r²SCAN predicts that cubic RbHgCl3 in Pm-3m has a cell volume V of 148.4 Å³ and a number of atoms in the cell of 5.

r²SCAN gives LiBO2 in P21/c a conventional cell volume (16 atoms) of 149.0 Å³.